- tetragonal zinc beryllium selenide Zn3BeSe4 [#121]: r2SCAN+rVV10 conventional cell volume (16 atoms) 335.2 Å³
- orthorhombic PtCs2Cl2Br2 [#25]: DFT-HSE06 conventional cell volume (7 atoms) 287.6 Å³
- LiBa2AgP2 [P-6m2]: DFT-r2SCAN conventional cell volume (Z = 1) 155.5 Å³
- monoclinic Pd4SiGe3 [#6]: PET-OMat-S (machine-learned potential) conventional cell volume 129.9 Å³, number of formula units Z 1, volume per atom 16.24 Å³
- Zr8N3O2 [C2/m]: SevenNet-l3i5 (machine-learned potential) conventional cell volume (Z = 2) 381.2 Å³, volume per atom 14.66 Å³
- tetragonal calcium zinc gallium silicide Ca2Zn4GaSi3 [#115]: DFT-r2SCAN conventional cell volume 180.1 Å³, number of atoms in the cell 10
- Ti3Al3C5 [P63/mmc]: DFT-r2SCAN conventional cell volume 234.2 Å³, number of formula units Z 2
- tetragonal Li-Sn compound Li4Sn [#87]: r2SCAN+rVV10 conventional cell volume (10 atoms) 180.5 Å³, volume per atom 18.05 Å³
- triclinic nickel cobalt iridium oxide NiCoIr2O6 [#1]: r2SCAN+U conventional cell volume 105.2 Å³, number of atoms in the cell 10
- orthorhombic Ti-Nb-Ru compound TiNb3Ru4 [#65]: PET-OMat-S (machine-learned potential) conventional cell volume 250.9 Å³, number of atoms in the cell 16
- rhombohedral Y4Ge2SeS [#160]: DFT-PBEsol conventional cell volume (hexagonal axes) 1143 Å³, number of formula units Z 6
- hexagonal thallium molybdenum sulfide TlMo3S3 [#176]: DFT-r2SCAN conventional cell volume 298.8 Å³, number of formula units Z 2
- cubic Rb2SiBr6 [#225]: r2SCAN+rVV10 conventional cell volume (36 atoms) 1092 Å³, volume per atom 30.34 Å³
- dehydroxylated pyrophyllite (Al2Si4O11) [#2]: SevenNet-l3i5+D3(BJ) (machine-learned potential) conventional cell volume (17 atoms) 223.0 Å³
- hexagonal indium monotelluride (InTe) [#194]: PBEsol+D3(BJ) conventional cell volume 261.7 Å³, number of atoms in the cell 8, volume per atom 32.72 Å³
- orthorhombic potassium magnesium zinc phosphide K2MgZnP2 [#72]: DFT-r2SCAN conventional cell volume 566.4 Å³, number of formula units Z 4, volume per atom 23.60 Å³